Simulation summary

Calculations on Os2Be2AlSi in C2 with r2SCAN meta-GGA yield a cell volume of 140.5 Å³ and a number of formula units Z of 2.
With r2SCAN+rVV10, we obtain for Tl4InBr5 in R-3m a cell volume (hexagonal axes, Z = 3) of 919.5 Å³.
Calculations on HfTaB4 in Cmcm with r2SCAN meta-GGA yield a cell volume of 227.0 Å³ and a number of formula units Z of 4.
With PET-OMAD-S (machine-learned potential), we obtain for InGa4AlN3As3 in P3 a cell volume of 205.5 Å³, a number of atoms in the cell of 12 and a volume per atom of 17.13 Å³.
Calculations on In3Al4As4Bi3 in R3m with PET-OMat-S (machine-learned potential) yield a cell volume (hexagonal axes, Z = 3) of 1267 Å³ and a volume per atom of 30.17 Å³.
Calculations on CaLiAs in P-62m with DFT (PBE) yield a cell volume of 189.7 Å³, a number of atoms in the cell of 9 and a volume per atom of 21.07 Å³.
With HSE06 hybrid DFT, we obtain for Heusler Co2FeIn in Fm-3m a cell volume of 227.7 Å³ and a number of formula units Z of 4.
With SevenNet-0+D3(BJ) (machine-learned potential), we obtain for C8H4Cl2O2 in C2/c a cell volume of 785.6 Å³ and a number of atoms in the cell of 64.
Calculations on Bi2In2Ga2Se9 in C2/m with r2SCAN+D3(BJ) yield a cell volume of 765.5 Å³, a number of atoms in the cell of 30 and a volume per atom of 25.52 Å³.
Calculations on C6H4BCl3N2Se in C2/m with r2SCAN+D3(BJ) yield a cell volume (Z = 4) of 964.3 Å³.
With r2SCAN+rVV10, we obtain for RbNa5As2 in P3m1 a cell volume of 224.4 Å³, a number of formula units Z of 1 and a volume per atom of 28.05 Å³.
Calculations on ThRu3B2 in P6/mmm with r2SCAN meta-GGA yield a cell volume (6 atoms) of 81.00 Å³.
Calculations on cubic barium titanate in Pm-3m with vdW-DF-cx yield a cell volume (Z = 1) of 63.61 Å³ and a volume per atom of 12.72 Å³.
With r2SCAN+rVV10, we obtain for Tl2CdSe4 in I-4 a cell volume (Z = 2) of 409.9 Å³ and a volume per atom of 29.28 Å³.
With SevenNet-l3i5 (machine-learned potential), we obtain for Sc3InN4 in C2/m a cell volume of 190.8 Å³, a number of formula units Z of 2 and a volume per atom of 11.92 Å³.
Calculations on NaLiSbNbS6 in R3 with PET-OMAD-S (machine-learned potential) yield a cell volume (hexagonal axes, 30 atoms) of 729.5 Å³.
With r2SCAN meta-GGA, we obtain for TiTaN2 in P-6m2 a cell volume of 40.26 Å³ and a number of atoms in the cell of 4.
Calculations on palladium diselenide (PdSe2) in Pnnm with PET-MAD-S 1.6 (machine-learned potential) yield a cell volume of 125.9 Å³ and a number of formula units Z of 2.
With r2SCAN meta-GGA, we obtain for MnPtCu2 in P4/mmm a cell volume of 53.08 Å³, a number of atoms in the cell of 4 and a volume per atom of 13.27 Å³.
With DFT (PBEsol), we obtain for La2C2N4IBr in Pm a cell volume of 172.4 Å³, a number of atoms in the cell of 10 and a volume per atom of 17.24 Å³.
With DFT-LDA, we obtain for tin disulfide (SnS2) in R-3m a cell volume (hexagonal axes, 27 atoms) of 579.4 Å³.
With r2SCAN meta-GGA, we obtain for B1 niobium carbide a cell volume (8 atoms) of 89.98 Å³.
Calculations on Ga7PAs5Sb in R3m with GFN1-xTB (tight binding) yield a cell volume (hexagonal axes) of 1029 Å³ and a number of formula units Z of 3.
Calculations on MgTi2O4 in Cmcm with r2SCAN meta-GGA yield a cell volume of 273.5 Å³ and a number of atoms in the cell of 28.
Calculations on HfTiMo2N4 in Pmm2 with r2SCAN meta-GGA yield a cell volume of 81.66 Å³, a number of formula units Z of 1 and a volume per atom of 10.21 Å³.
With r2SCAN+rVV10, we obtain for Ba2ZrTiO6 in Fm-3m a cell volume of 544.8 Å³, a number of atoms in the cell of 40 and a volume per atom of 13.62 Å³.
With r2SCAN+rVV10, we obtain for Pb2SF2 in I4/mmm a cell volume of 192.9 Å³ and a number of atoms in the cell of 10.
Calculations on Ba4Cl3FAt4 in I-42m with HSE06+D3 yield a cell volume (24 atoms) of 849.2 Å³.
Calculations on LiPdGa2 in Fm-3m with PET-OMat-S (machine-learned potential) yield a cell volume of 235.4 Å³, a number of formula units Z of 4 and a volume per atom of 14.71 Å³.
With DFT (PBEsol), we obtain for tetragonal calcium chloride a cell volume (6 atoms) of 166.7 Å³.
Calculations on cubic K2Sn2O3 with r2SCAN meta-GGA yield a cell volume of 584.6 Å³ and a number of formula units Z of 4.
With r2SCAN meta-GGA, we obtain for Li2SiOS2 in Cmc21 a cell volume of 408.7 Å³ and a number of formula units Z of 4.